Task: estimate the r2SCAN+rVV10 result for C14 TiCr2 (P63/mmc).
Answer: formation energy per atom 0.09 eV/atom

Q: What does r²SCAN give for monoclinic Gd3Am2O10 (C2/m)?
A: The Am magnetic moment is 4.04 μ_B.